Calculated properties

According to r2SCAN+rVV10, La₂PSe (space group #166) has a shear modulus G of 43.4 GPa, a Young's modulus of 110 GPa, a lateral contraction ratio ν of 0.26, a volumetric mass density of 5.77 g/cm³, a K of 76.8 GPa and a universal elastic anisotropy (AU) of 1.4.
At the DFT (r2SCAN) level, Li₃La₃Ni₂Ge (space group #189) shows a shear modulus G of 15 GPa and a Young's modulus of 42 GPa.
At the r2SCAN+rVV10 level, BaS3 (space group Aea2) shows a shear modulus G of 7 GPa and a Young's modulus of 21 GPa.
At the DFT (r2SCAN) level, Sr₅Ag₂Zn (space group #140) shows a shear modulus G of 11.3 GPa, a Young's modulus of 29.1 GPa, a lateral contraction ratio ν of 0.29, a volumetric mass density of 4.15 g/cm³, a K of 23.0 GPa and a universal elastic anisotropy (AU) of 0.19.